DFT results

[r2SCAN] Ti5ZnSn2 [I4/mmm]: unit-cell volume = 283.6 Å³, number of atoms in the cell = 16
[r2SCAN] Li5Pt3Sb3 [I-4m2]: unit-cell volume (Z = 2) = 367.0 Å³
[r2SCAN+rVV10] BaSrI4 [I41/amd]: unit-cell volume (24 atoms) = 1068 Å³
[r2SCAN+U] Li2Ni3RuO8 [P-1]: unit-cell volume = 142.0 Å³, number of formula units Z = 1, volume per atom = 10.14 Å³
[PET-OMat-S+D3(BJ) (machine-learned potential)] BaMg2Sb2 [P-3m1]: unit-cell volume (Z = 1) = 158.5 Å³
[r2SCAN] Tm3N2S [P-3m1]: unit-cell volume = 93.42 Å³, number of formula units Z = 1, volume per atom = 15.57 Å³
[r2SCAN+rVV10] In2Se3 [R3m]: unit-cell volume (hexagonal axes, Z = 3) = 409.5 Å³
[PBEsol] NiTa2 [Fm-3m]: unit-cell volume = 203.9 Å³, number of atoms in the cell = 12
[PET-OMAD-S (machine-learned potential)] Ta5MoSi8 [Amm2]: unit-cell volume (Z = 2) = 413.1 Å³
[r2SCAN] MgZn3Al3 [P63/m]: unit-cell volume = 225.7 Å³, number of atoms in the cell = 14
[PBEsol] SiGe [P63/mmc]: unit-cell volume = 70.31 Å³, number of formula units Z = 2
[HSE06] orthorhombic barium iodide [Pnma]: unit-cell volume = 521.4 Å³, number of formula units Z = 4